Task: estimate the PBEsol result for MgZn₂S₃ (C222₁).
Answer: density 3.426 g/cm³, mean distance to the nearest neighbour 2.345 Å, lattice constant a 5.465 Å, lattice constant b 16.34 Å and lattice constant c 5.455 Å

Q: What does r2SCAN+rVV10 give for amorphous As30Ga5Te65 (remark: a learned potential made the glass)?
A: The density is 5.455 g/cm³, the Young's modulus is 19.158 GPa, the mean coordination is 2.533, the mean bond length is 2.681 Å and the formation energy is 0.065 eV/atom.

Q: What does r2SCAN give for amorphous W₆₁N₃₉ (remark: a learned potential made the glass)?
A: The density is 15.194 g/cm³, the mean coordination is 8.773, the mean bond length is 2.581 Å and the formation energy is -0.003 eV/atom.

Task: estimate the r2SCAN result for MgCdSb₂ (P2₁2₁2₁).
Answer: density 5.44 g/cm³, energy above competing phases 26 meV/atom and cohesive energy 2.21 eV/atom